Simulation summary

Crystal, Symmetry, System, Method, Result
CuCaGe2O6, "C2/c, No. 15", -, DFT (r2SCAN), distance to the convex hull 49 meV atom⁻¹; cohesive energy 5.01 eV per atom; D_calc 4.79 g cm⁻³
Pb2ZnI6, "C2/m, No. 12", -, mBJ, directionally averaged hole effective mass (harmonic mean) 0.873 mₑ
VUF6, "Fm-3m, No. 225", -, r2SCAN+U, NV (300 K) 1.4e+21 per cm³; separation of the two highest valence bands in the VBM spin channel 0.00 eV
CuDyOSe, "P4/nmm, No. 129", -, DFT (r2SCAN), effective mass of electrons in the (001) plane 0.24 mₑ; c-axis electron effective mass 0.39 mₑ
C17H21N, "P-1, No. 2", -, r2SCAN+rVV10, ΔHf -0.05 eV per atom
HgCu2SiTe2Se2, "C2, No. 5", -, GW (G0W0 from HSE06), QP renormalization factor Z_VBM 0.76; Z(CBM) 0.79
Ga2Ir2Mg, "P4/mbm, No. 127", at p = 1.5 GPa, MACE-MPA-0 (machine-learned potential), volume per atom 15.3 A^3/atom
PtTh2P2, "P63/mmc, No. 194", -, DFT (r2SCAN), bare plasma frequency ωpl 2.18 eV; root-mean-square Fermi velocity 4.47 ×10⁵ m/s; electrical resistivity times electron MFP 49.2 ×10⁻¹⁶ Ω m²; lowest plasma frequency ωp 1.87 eV; highest plasma frequency ωp in any direction 2.31 eV; ρλ along the most favorable axis 44.0 ×10⁻¹⁶ Ω m²